compound  space group  case  functional  remark  result  experimental value
SnO  I4/m  -  rev-vdW-DF2  -  mean electron effective mass 0.67 m_e  -
monoclinic CsRb2Ir3S6  Cm  -  HSE06 hybrid DFT  -  volume 22 Å³/atom  -
rhombohedral MgHg2Zn2Te5  R3m  -  PET-MAD-S 1.6 (machine-learned potential)  -  bulk modulus 41 GPa  -
rhombohedral Ca2Au12Zn5  R-3m  -  r2SCAN meta-GGA  -  field gradient Vzz (Ca) 2.04 ×10²¹ V/m²; field gradient's asymmetry (Ca) 0.00; quadrupole coupling size (Ca) 2.01 MHz; highest NQR line (Ca) 0.431 MHz  -
hexagonal Mg3CdO4  P-6m2  -  AM05  -  hole mass (harmonic mean over directions) 1.605 m_e; shear modulus (Hill average) 43.38 GPa; Young's modulus (Hill average) 116.7 GPa; elastic constant C11 163.0 GPa; elastic constant C12 126.3 GPa  -
triclinic RbInI3  P-1  -  HSE06 hybrid DFT  -  calculated least direct gap 2.94 eV; calculated band gap with spin-orbit coupling 2.81 eV; calculated least direct gap with spin-orbit coupling 2.81 eV  -
tetragonal CuGaSe2  P-4m2  -  r2SCAN meta-GGA  -  formation energy -0.6 eV/atom  CuGaSe2 (I-42d): formation enthalpy = -316.6 kJ/mol, or -0.8203 eV/atom
orthorhombic MgGaAl  Imma  -  PET-OMAD-S (machine-learned potential)  -  shear modulus (Hill average) 15.52 GPa; Young's modulus (Hill average) 42.73 GPa; Poisson's ratio (Hill average) 0.377; longitudinal speed of sound in a polycrystal 4.646 km/s; transverse speed of sound in a polycrystal 2.064 km/s; elastic Debye temperature 262.7 K  -
cubic NiIn2  Fm-3m  -  r2SCAN meta-GGA  -  phonon-limited resistivity at 300 K 5 μΩ cm  -
tetragonal Sr2Cu2ZnO2Se2  I4/mmm  -  r2SCAN + SOC  The undoped crystal's own electrons and holes change the coefficient by 10 μV/K or more up to 10¹⁸ per cm³ at 900 K, and the second set's often at heavier doping and lower temperature too. Those values hang on the gap, and on giving electrons and holes the same relaxation time. r2SCAN usually makes a gap too narrow. HSE06 gives these bands a gap of 1.86 eV  undoped conductivity over relaxation time (a, 600 K) 0.00014 ×10¹⁸ per Ω m s; undoped conductivity over relaxation time (a, 900 K) 0.0089 ×10¹⁸ per Ω m s; undoped conductivity over relaxation time (c, 600 K) 0.00013 ×10¹⁸ per Ω m s; undoped conductivity over relaxation time (c, 900 K) 0.0087 ×10¹⁸ per Ω m s  -
trigonal SnTiMoS6  P3m1  -  HSE06 hybrid DFT  doubtful: it includes the strain energy of another functional's geometry  formation energy -0.8 eV/atom  -
trigonal TaNb2Te4S2  P3m1  -  r2SCAN+rVV10  -  field gradient Vzz (Ta) -12.8 ×10²¹ V/m²; field gradient's asymmetry (Ta) 0.00; quadrupole coupling size (Ta) 984 MHz; highest NQR line (Ta) 211 MHz  -
orthorhombic La2CuGa4Al3  C222  Si-for-Ga substitution (Si_Ga) (site 2 of 3), 1-in-12 replacement  r2SCAN meta-GGA  -  substitution energy 0.6 eV  -
monoclinic La2YHfN4  P2/m  -  r2SCAN meta-GGA  -  states at the Fermi level per eV per atom of its element (La 5d) 0.34; states at the Fermi level per eV per atom of its element (La 4f) 0.053; states at the Fermi level per eV per atom of its element (Y 4d) 0.15; states at the Fermi level per eV per atom of its element (Hf 5d) 0.19; states at the Fermi level per eV per atom of its element (N 2p) 0.059  -
Eu2TeBr2  R-3m  -  r2SCAN+rVV10  -  mean Bader charge (Eu) 1.47 e; mean Bader charge (Te) -1.39 e; mean Bader charge (Br) -0.77 e  -
tetragonal Li2LaCeF8  I-4  -  HSE06 hybrid DFT  -  calculated band gap 4.9 eV  -
monoclinic Li4AlCrO6  C2  -  r2SCAN+U  -  nearest neighbours (Cr–O) 1.85 Å; nearest neighbours (Al–O) 1.89 Å; nearest neighbours (Li–O) 1.98 Å  -
tetragonal CaRu2Ge2  I4/mmm  dilute B-for-Ge substitution (B_Ge)  r2SCAN meta-GGA  with a chemical potential of -1.0 eV for the replaced atom  heat of solution from its element -0.32 eV  -
monoclinic TaNb4Se2S2  C2/m  -  DFT-LDA  -  shear modulus 69 GPa; Young's modulus 179 GPa  -
Cu20Zn3Be7O40  P3m1  -  r2SCAN meta-GGA  -  formation energy -1.1 eV/atom  -
monoclinic Nb2WCN2  Pm  -  r2SCAN meta-GGA  -  density of states within about 0.4 eV of the Fermi level 0.163 states/eV per atom  -
trigonal TiNb2AlC2  P3m1  -  DFT (PBEsol)  -  calculated band gap 0.0 eV  -
monoclinic Ca3PdSb3  C2/m  -  r2SCAN+rVV10  -  mean Bader charge (Ca) 1.38 e; mean Bader charge (Pd) -0.78 e; mean Bader charge (Sb) -1.12 e  -
trigonal LaAuAs  P3m1  -  r2SCAN meta-GGA  -  interband ε2 (0.5 eV) 0.57; interband ε2 (0.75 eV) 9.1; interband ε2 (1 eV) 7.1; interband ε2 (1.25 eV) 10; interband ε2 (1.5 eV) 14; interband ε2 (2 eV) 20  -
monoclinic Zn2Ni3O8  C2/m  evaluated at temperature T = 300 K  r2SCAN+U  -  lattice thermal conductivity 18 W/(m K); isotopically pure lattice thermal conductivity 18 W/(m K); lattice thermal conductivity in 100 nm grains 8.8 W/(m K); lattice thermal diffusivity 5.8 mm²/s; isochoric heat capacity 3.01 MJ/(m³ K); heat capacity weighted anharmonic linewidth percent of frequency 1.1  -
monoclinic Al4TiO8  C2/m  -  r2SCAN meta-GGA  without LO-TO splitting  highest zone-center phonon frequency 895 cm-1  -
pre-perovskite PbTiO3  I4/m  -  r2SCAN meta-GGA  -  electron Frohlich coupling 3.10; electron polaron binding 171 meV; electron polaron mass 2.4 m_e; hole Frohlich coupling 3.03; hole polaron binding 168 meV; hole polaron mass 2.2 m_e  -
monoclinic CdZnHg2Se3Te  Cm  -  DFT-LDA  doubtful: it includes the strain energy of another functional's geometry  energy of mixing from CdHg3Se3Te and CdZn3Se3Te in the R3m structure 3.982 meV/atom  -
trigonal In7Sn2  P-31m  -  r2SCAN meta-GGA  -  calculated band gap 0.0 eV  -
hexagonal Mg3Pd2Ag3  P-62m  -  r2SCAN meta-GGA  metallic, and in good metals electrons carry most of the heat  electronic thermal conductivity by Wiedemann Franz at 300 K 120 W/(m K); bulk over shear modulus 2.88; longitudinal sound speed 4.12 km/s; transverse sound speed 2.01 km/s; mean sound speed 2.26 km/s; Debye temperature 260 K; minimum lattice thermal conductivity 0.68 W/(m K)  -
tetragonal Ti2AuSn  I4/mmm  -  r2SCAN meta-GGA  -  reflectance (450 nm) 49 %; reflectance (550 nm) 52 %; reflectance (633 nm) 53 %; reflectance (650 nm) 53 %  -
tetragonal Sr2MgGa3Ge4  P-4m2  -  r2SCAN meta-GGA  -  mean interband ε2 from 800 to 2500 nm 17  -